| crystal | symmetry | theory | result |
|---|---|---|---|
| Ba3Ag2Au4 | C2/m, No. 12 | DFT-r2SCAN | interband ε2 (3 eV) 5.1; interband ε2 (5 eV) 4.8 |
| Ti2V2Ga3 | Cmmm, No. 65 | DFT-r2SCAN | interband ε2 (3 eV) 15; interband ε2 (5 eV) 12 |
| Sc2Pd2Ga | Immm, No. 71 | DFT-r2SCAN | interband ε2 (0.5 eV) 38; interband ε2 (0.75 eV) 34; interband ε2 (1 eV) 26; interband ε2 (1.25 eV) 21; interband ε2 (1.5 eV) 19; interband ε2 (2 eV) 13 |
| YCuAg | C2/m, No. 12 | DFT-r2SCAN | interband ε2 (3 eV) 8.5; interband ε2 (5 eV) 4.6 |
| Ba2Pt5Au12 | R-3m, No. 166 | DFT-r2SCAN | interband ε2 (3 eV) 13; interband ε2 (5 eV) 5.0 |
| Er6Cu16Al7 | Fm-3m, No. 225 | DFT-r2SCAN | interband ε2 (3 eV) 9.8; interband ε2 (5 eV) 7.2 |
| MoFe3 | Fm-3m, No. 225 | DFT-r2SCAN | interband ε2 (3 eV) 28; interband ε2 (5 eV) 9.4 |
| VMnSi4 | C2/m, No. 12 | DFT-r2SCAN | interband ε2 (0.5 eV) 19; interband ε2 (0.75 eV) 17; interband ε2 (1 eV) 12; interband ε2 (1.25 eV) 11; interband ε2 (1.5 eV) 12; interband ε2 (2 eV) 12 |